Simulation summary

Formula	Symmetry	Method	Result
GaBi2	P6/mmm	r2SCAN+rVV10	quadrupole coupling size (Bi) 86.6 MHz; highest NQR line (Bi) 14.4 MHz
As4 Rh1 Si4	P1	r²SCAN	absorption of a small sphere in water (400 to 700 nm) 5.6 μm²/μm³; absorption of a small sphere in water (700 to 1350 nm) 7.4 μm²/μm³
As2 Mn1 Nb1	Pnma	r²SCAN	plasma frequency 1.13 eV; rms Fermi velocity 1.94 ×10⁵ m/s; resistivity times mean free path 84.3 ×10⁻¹⁶ Ω m²; lowest plasma frequency 0.72 eV; highest plasma frequency 1.31 eV; resistivity times mean free path along best axis 66.0 ×10⁻¹⁶ Ω m²
Fe1 Pd3 Pt4	I4/mmm	PBEsol+DMFT	largest lasting moment of a d shell in the paramagnet 2.962 μB; largest instantaneous moment of a d shell 3.099 μB